Calculated properties

Crystal, Symmetry, Method, Vibrational Helmholtz energy A_vib at 50 K [meV atom⁻¹], Vibrational Helmholtz energy A_vib at 100 K [meV atom⁻¹], Vibrational Helmholtz energy A_vib at 200 K [meV atom⁻¹], Vibrational Helmholtz energy A_vib at 298 K [meV atom⁻¹], Vibrational Helmholtz energy A_vib at 600 K [meV atom⁻¹], Vibrational Helmholtz energy A_vib at 1000 K [meV atom⁻¹]
Sc2(HPO3)3, P63/m, r²SCAN, 120, 119, 111, 98, 29, -110
yttrium copper oxide Y2Cu2O5, Pna21, r²SCAN, 58, 57, 47, 29, -64, -244
AgIn5Se4S4, P-42m, r2SCAN+rVV10, 28, 22, -1, -35, -184, -439
AgSc(SO4)2, C2/m, r²SCAN, 88, 86, 74, 56, -31, -198
ZrPtGe, F-43m, r²SCAN, 30, 27, 8, -22, -155, -392
lanthanum dysprosium sulfide LaDy3S6, P21/m, r²SCAN, 33, 29, 11, -17, -148, -380
cesium zinc hydride CsZnH3, P21/c, r²SCAN, 108, 104, 87, 65, -33, -211
silver nickel manganese oxide Ag2NiMnO4, P2/m, r2SCAN+U, 62, 60, 50, 32, -60, -238
Cu2NiSiO5, C2/m, r2SCAN+U, 75, 74, 66, 51, -30, -191
Ca2SnO2S2, C2/m, r²SCAN, 48, 45, 32, 10, -98, -299
ordered BeSn0.5Si0.5P2, I-4, r²SCAN, 63, 62, 53, 37, -49, -220
B2 PdIn, -, r²SCAN, 18, 11, -19, -60, -230, -516